PET-MAD-S 1.6 (machine-learned potential) gives trigonal MgHg4Zn3Se8 in No. 156 a unit cell volume of 425.1 Å³ and a number of formula units Z of 1. HSE06 gives orthorhombic NiPSe in No. 31 a cell volume V of 93.80 Å³, a number of formula units Z of 2 and a volume per atom of 15.63 Å³. optPBE-vdW gives cubic tin monosulfide in No. 221 a unit cell volume of 46.12 Å³ and a number of formula units Z of 1. PBEsol predicts that TaAuAl in P4/nmm has a cell volume of 100.7 Å³ and a number of formula units Z of 2. RPBE gives monoclinic KZn4(BO3)3 in No. 13 a unit cell volume of 471.6 Å³ and a number of atoms in the cell of 34. r²SCAN predicts that orthorhombic Ca5Al2Si2N8 in No. 60 has a unit cell volume of 875.2 Å³ and a number of atoms in the cell of 68. SevenNet-0 (machine-learned potential) gives monoclinic Ca2Au2Cu3 in No. 12 a cell volume of 270.9 Å³ and a number of formula units Z of 2. r²SCAN predicts that AcCO in C2/m has a unit cell volume of 231.0 Å³ and a number of formula units Z of 4. LDA gives NaTl-type LiIn a cell volume of 300.0 Å³ and a number of atoms in the cell of 16. N12 predicts that rhombohedral Nb2CoAl3 in No. 166 has a unit cell volume (hexagonal axes) of 258.0 Å³ and a number of atoms in the cell of 18. r²SCAN gives monoclinic LiBa2B5O10 in No. 11 a unit cell volume (Z = 2) of 419.4 Å³. r²SCAN+SOC gives tetragonal Sn4PbGeSi2 in No. 82 a unit cell volume of 479.6 Å³ and a number of atoms in the cell of 16. r²SCAN predicts that orthorhombic Ti6AlGe3 in No. 63 has a cell volume V (40 atoms) of 648.8 Å³. OFR2 predicts that orthorhombic TiPdGe in No. 62 has a conventional cell volume of 182.8 Å³ and a number of atoms in the cell of 12. PBE gives orthorhombic Ga3NAs2 in No. 44 a unit cell volume of 229.0 Å³ and a number of atoms in the cell of 12. r²SCAN+rVV10 gives B2SO6 in R32 a unit cell volume (hexagonal axes, Z = 9) of 909.6 Å³ and a volume per atom of 11.23 Å³. r²SCAN predicts that orthorhombic ScGaO3 in No. 33 has a unit cell volume of 452.0 Å³ and a number of formula units Z of 8. r²SCAN gives ZnSc2S4 thiospinel a unit cell volume of 1154 Å³ and a number of atoms in the cell of 56. SevenNet-l3i5 (machine-learned potential) predicts that hexagonal K5CuSe3 in No. 189 has a unit cell volume (Z = 1) of 320.6 Å³ and a volume per atom of 35.62 Å³. PBEsol predicts that tetragonal Cu2ZnZrSe4 in No. 121 has a conventional cell volume of 360.9 Å³, a number of atoms in the cell of 16 and a volume per atom of 22.55 Å³. r²SCAN gives monoclinic Ni2Cu3Ag3Al2 in No. 6 a volume of the unit cell of 137.8 Å³ and a number of atoms in the cell of 10. r²SCAN gives tetragonal Ca2CoPtN in No. 123 a unit cell volume (5 atoms) of 85.97 Å³ and a volume per atom of 17.19 Å³. PET-OMat-S (machine-learned potential) gives monoclinic Ag2HgGeS3Te in No. 8 a conventional cell volume of 412.8 Å³ and a number of formula units Z of 2. Stillinger-Weber (force field) predicts that trigonal Zn3SeTe2 in No. 156 has a volume of the unit cell of 158.9 Å³ and a number of atoms in the cell of 6.